r2SCAN+rVV10 gives ZnNa2Br4 in Pnma, #62 a pressure coefficient of the mean refractive index of 27.54 10⁻³ per GPa, a highest photoelastic stress coefficient of 7.6 per TPa, a max. AOFM for longitudinal acoustic waves of 23.64 10⁻¹⁵ s³/kg and a highest value of the Brillouin figure n⁷p²/(ρv) of 194.6 10⁻⁹ m² s/kg.

r2SCAN+rVV10 gives VTl3S4 in I-43m, #217 a pressure coefficient of the mean refractive index of 64.35 10⁻³ per GPa, a highest photoelastic stress coefficient of 39.44 per TPa, a max. AOFM for longitudinal acoustic waves of 246.7 10⁻¹⁵ s³/kg and a highest value of the Brillouin figure n⁷p²/(ρv) of 3498.3 10⁻⁹ m² s/kg.

DFT (r2SCAN) gives Ca2TiV2F18 in P-1 a pressure coefficient of the mean refractive index of 26.74 10⁻³ per GPa, a highest photoelastic stress coefficient of 7.27 per TPa and a highest value of the Brillouin figure n⁷p²/(ρv) of 198.6 10⁻⁹ m² s/kg.

r2SCAN+rVV10 gives Ga2SiF6 in Fm-3m, #225 a pressure coefficient of the mean refractive index of 20.71 10⁻³ per GPa, a highest photoelastic stress coefficient of 14.74 per TPa, a max. AOFM for longitudinal acoustic waves of 17.83 10⁻¹⁵ s³/kg and a highest value of the Brillouin figure n⁷p²/(ρv) of 204 10⁻⁹ m² s/kg.

r2SCAN+rVV10 gives KSbP2S6 in P21 a pressure coefficient of the mean refractive index of 84.51 10⁻³ per GPa, a highest photoelastic stress coefficient of 62.55 per TPa, a max. AOFM for longitudinal acoustic waves of 275.18 10⁻¹⁵ s³/kg and a highest value of the Brillouin figure n⁷p²/(ρv) of 2912 10⁻⁹ m² s/kg.

r2SCAN+rVV10 predicts that CsH in P6_3/mmc, #194 has a pressure coefficient of the mean refractive index of 47.75 10⁻³ per GPa, a highest photoelastic stress coefficient of 14.8 per TPa, a max. AOFM for longitudinal acoustic waves of 41.75 10⁻¹⁵ s³/kg and a highest value of the Brillouin figure n⁷p²/(ρv) of 351.3 10⁻⁹ m² s/kg.

r2SCAN+rVV10 predicts that CsNO2 in Amm2 has a pressure coefficient of the mean refractive index of 23.29 10⁻³ per GPa, a max. AOFM for longitudinal acoustic waves of 18.78 10⁻¹⁵ s³/kg and a highest value of the Brillouin figure n⁷p²/(ρv) of 504.3 10⁻⁹ m² s/kg.

r2SCAN+rVV10 gives Sn2Cs2BrCl5 in P2_1/c, #14 a pressure coefficient of the mean refractive index of 93.36 10⁻³ per GPa, a highest photoelastic stress coefficient of 150.3 per TPa, a max. AOFM for longitudinal acoustic waves of 758.72 10⁻¹⁵ s³/kg and a highest value of the Brillouin figure n⁷p²/(ρv) of 2849.6 10⁻⁹ m² s/kg.